DFT results

- trigonal ZrMo2SiC4 in P3m1, trigonal, biaxially strained by -1% in the (10-10) plane: PBEsol+DMFT γ 6.512 mJ/(mol K²)
- tetragonal Au4In3Sn in I4/mmm, tetragonal: r²SCAN E_above_hull 64 meV per atom, cohesive energy per atom 3.20 eV atom⁻¹, electronic DOS g(EF) 0.37 per eV per atom, unrenormalised electronic heat capacity coefficient 7.04 mJ/(mol K²), density ρ 11.31 g/cm³, ΔEf with SOC -0.178 eV atom⁻¹